crystal & symmetry & case & theory & remark & result \\
\hline
ScBi2SbS6 & #1 & +2.4% uniaxial strain along [001], other dimensions held & DFT (r2SCAN) & - & lowest optical phonon at the zone centre (negative if imaginary) 35.07 cm⁻¹; mean electronic relative permittivity 8.684; long-wavelength refractive index (mean over directions) 2.947 \\
CrC & Fm-3m & - & MACE-MPA-0 (machine-learned potential) & without LO-TO splitting & highest zone-center phonon frequency 187 cm-1 \\